First-principles data

DFT (r2SCAN) gives Sc5Pd2Au [I4/mcm] an electrons outside the atoms per formula unit of 0.25. DFT (r2SCAN) predicts that Sc6P5 [C2/m] has an electrons outside the atoms per formula unit of 0.07. r²SCAN+rVV10 predicts that monoclinic La2OBr3 [C2/m, no. 12] has an electrons outside the atoms per formula unit of 0.10. DFT (r2SCAN) gives rhombohedral Ba6Co2ON6 [R-3, no. 148] an electrons outside the atoms per formula unit of 0.16. DFT (r2SCAN) gives cubic La4RuIn [F-43m, no. 216] an electrons outside the atoms per formula unit of 0.05. DFT (r2SCAN) gives tetragonal Y5Ag3 [P4/mmm, no. 123] an electrons outside the atoms per formula unit of 0.42. r²SCAN+rVV10 gives hexagonal Ca2La3Bi3 [P63/mcm, no. 193] an electrons outside the atoms per formula unit of 0.26. DFT (r2SCAN) predicts that Tb3Ni6Ga2 [Im-3m] has an electrons outside the atoms per formula unit of 0.05. r²SCAN+rVV10 gives tetragonal SrNiC [P4/nmm, no. 129] an electrons outside the atoms per formula unit of 0.14.